Simulation summary

With DFT-r2SCAN, we obtain for tetragonal Ag1 As1 Mg1 O4 (I-4, No. 82) a largest Pockels coefficient of 3.69 pm/V, a largest n3r of 17.7 pm/V and a largest n3r over the permittivity along the field of 2.34 pm/V.

With r2SCAN and r2SCAN+rVV10, we obtain for monoclinic Mg3 O12 Si4 (Cc, No. 9) a largest Pockels coefficient of 0.02 pm/V, a largest n3r of 0.08 pm/V and a largest n3r over the permittivity along the field of 0.02 pm/V.

Calculations on gamma-InSe with r2SCAN and r2SCAN+rVV10 yield a largest Pockels coefficient of 3.01 pm/V, a largest n3r of 59.8 pm/V and a largest n3r over the permittivity along the field of 5.60 pm/V.

With DFT-r2SCAN, we obtain for monoclinic O12 Pb4 Ti1 Zr3 (Cm, No. 8) a largest Pockels coefficient of 12.9 pm/V, a largest n3r of 169 pm/V and a largest n3r over the permittivity along the field of 5.99 pm/V.

Calculations on tetragonal Mg1 Mo1 N4 Zn2 (I-42m, No. 121) with DFT-r2SCAN yield a largest Pockels coefficient of 3.27 pm/V, a largest n3r of 51.8 pm/V and a largest n3r over the permittivity along the field of 4.01 pm/V.

Calculations on triclinic O11 Sr6 Ta2 (P1, No. 1) with DFT-r2SCAN yield a largest Pockels coefficient of 1.09 pm/V, a largest n3r of 7.54 pm/V and a largest n3r over the permittivity along the field of 0.46 pm/V.